Computed values

| compound | space group | case | functional | remark | energy relative to the ferromagnetic start [meV per Cr atom] |
|---|---|---|---|---|---|
| BaCrF6 | R-3m | antiferromagnetic order between adjacent (0001) planes | DFT-LDA | doubtful: it includes the strain energy of another functional's geometry | 23.55 |